Simulation summary

Within rVV10, rhombohedral bismuth iodide is found to have a unit cell volume (hexagonal axes) of 1040 Å³, a number of atoms in the cell of 24 and a volume per atom of 43.33 Å³. Within DFT (r2SCAN), CaY2Cu4 in Immm is found to have a unit cell volume of 290.8 Å³ and a number of formula units Z of 2. vanadium aluminium carbide MAX phase was studied in DFT (r2SCAN), where its unit cell volume (Z = 2) equals 94.69 Å³. Within r²SCAN+rVV10, MgZnPN3 in Cc is found to have a unit cell volume of 253.7 Å³ and a number of formula units Z of 4. Within DFT (r2SCAN), Sr3Ge2As4 in P-1 is found to have a unit cell volume (Z = 2) of 494.6 Å³. Within DFT (PBE), MgZn2-type YRe2 is found to have a unit cell volume of 224.5 Å³ and a number of formula units Z of 4. Within EAM (force field), Ti2TaW5 in P42/mmc is found to have a unit cell volume (Z = 2) of 263.6 Å³. Within HISS, Cr3PtN in Pm-3m is found to have a unit cell volume (5 atoms) of 55.10 Å³. Y2CS in P63/mmc was studied in DFT (r2SCAN), where its unit cell volume (Z = 2) equals 153.9 Å³ and its volume per atom equals 19.24 Å³. Ni2C in P63/mmc was studied in DFT (r2SCAN), where its unit cell volume equals 54.36 Å³ and its number of formula units Z equals 2. Within r²SCAN+rVV10, MgZr2CF4 in R-3m is found to have a unit cell volume (hexagonal axes, 48 atoms) of 575.5 Å³ and a volume per atom of 11.99 Å³. Ca3MoO6 in R-3 was studied in DFT (r2SCAN), where its unit cell volume (hexagonal axes, Z = 6) equals 827.4 Å³ and its volume per atom equals 13.79 Å³. Ge5Sn in I-4m2 was studied in DFT (PBEsol), where its unit cell volume equals 297.4 Å³ and its number of atoms in the cell equals 12. CrB-type YGe was studied in rSCAN, where its unit cell volume (Z = 4) equals 181.5 Å³. Within PET-OMat-S (machine-learned potential), Co2TaSi2 in I4/mmm is found to have a unit cell volume of 127.7 Å³, a number of atoms in the cell of 10 and a volume per atom of 12.77 Å³. RbCoO2 in Pnma was studied in r²SCAN+U, where its unit cell volume equals 270.6 Å³ and its number of atoms in the cell equals 16.